Computed values

Q: What does DFT (r2SCAN) give for BaFeAgP (barium iron silver phosphide) (#129)?
A: The average iron spin moment with its induced spin polarisation included is 2.51 μB.

Task: estimate the DFT (r2SCAN) result for NbVAs₂ (niobium vanadium arsenide) (#62).
Answer: average vanadium spin moment with its induced spin polarisation included 1.35 μB

Task: estimate the DFT (r2SCAN) result for Pr2NiO4 (P42/ncm).
Answer: average nickel spin moment with its induced spin polarisation included 1.83 μB

Q: What does r2SCAN+U give for NiGa₂MoO₆ (nickel gallium molybdenum oxide) (#15)?
A: The average nickel spin moment with its induced spin polarisation included is 2 μB and the average molybdenum spin moment with its induced spin polarisation included is 2 μB.

Task: estimate the DFT (r2SCAN) result for SrFeGaP (P4/nmm).
Answer: average iron spin moment with its induced spin polarisation included 2.48 μB

Task: estimate the r2SCAN+U result for Sr₃MnSi₂O₈ (#164).
Answer: average manganese spin moment with its induced spin polarisation included 5 μB

Task: estimate the DFT (r2SCAN) result for K2LiZnF6 (Fm-3m).
Answer: average zinc spin moment with its induced spin polarisation included 1 μB

Task: estimate the DFT (r2SCAN) result for FrMnP (francium manganese phosphide) (#129).
Answer: average manganese spin moment with its induced spin polarisation included 4.52 μB

Q: What does DFT (r2SCAN) give for V₄CrMn₅ intermetallic (#123)?
A: The average chromium spin moment with its induced spin polarisation included is 3.21 μB.

Task: estimate the DFT (r2SCAN) result for Ag₂IrCl₂F₄ (#2).
Answer: average iridium spin moment with its induced spin polarisation included 1 μB

Q: What does DFT (r2SCAN) give for ScCo₄P₂ (scandium cobalt phosphide) (#136)?
A: The average cobalt spin moment with its induced spin polarisation included is 0.97 μB.

Task: estimate the r2SCAN+rVV10 result for Cs2TcBr5Cl (I4mm).
Answer: average technetium spin moment with its induced spin polarisation included 3 μB

Task: estimate the r2SCAN+U result for Fr₃CaMn₂F₉ (francium calcium manganese fluoride) (#164).
Answer: average manganese spin moment with its induced spin polarisation included 5 μB

Task: estimate the DFT (r2SCAN) result for Sr₂YMn₂GaO₇ (#46).
Answer: average manganese spin moment with its induced spin polarisation included 4.86 μB

Task: estimate the DFT (r2SCAN) result for Sr₂La₂MgMnO₈ (#12).
Answer: average manganese spin moment with its induced spin polarisation included 2.95 μB

Q: What does r2SCAN+rVV10 give for MnTc₂O₈ (manganese technetium oxide) (#12)?
A: The average manganese spin moment with its induced spin polarisation included is 5 μB.

Task: estimate the DFT (r2SCAN) result for Y₃Sc₂ intermetallic (#166).
Answer: average scandium spin moment with its induced spin polarisation included 1.12 μB

Task: estimate the r2SCAN+U result for CoV₂O₆ (cobalt vanadium oxide) (#14).
Answer: average cobalt spin moment with its induced spin polarisation included 3 μB

Q: What does DFT (r2SCAN) give for LaAg₂F₈ (lanthanum silver fluoride) (#97)?
A: The average silver spin moment with its induced spin polarisation included is 0.50 μB.

Task: estimate the DFT (r2SCAN) result for CuMn₂O₆ (copper manganese oxide) (#162).
Answer: average manganese spin moment with its induced spin polarisation included 1.63 μB

Task: estimate the DFT (r2SCAN) result for Ba2RuIrO6 (R-3m).
Answer: average ruthenium spin moment with its induced spin polarisation included 2.64 μB

Q: What does DFT (r2SCAN) give for W₂CoPt intermetallic (#139)?
A: The average cobalt spin moment with its induced spin polarisation included is 0.83 μB.

Q: What does r2SCAN+U give for BaMn(CO₃)F₂ (#176)?
A: The average manganese spin moment with its induced spin polarisation included is 5 μB.

Task: estimate the DFT (r2SCAN) result for V₁₂MnAl₃ intermetallic (#47).
Answer: average manganese spin moment with its induced spin polarisation included 1.96 μB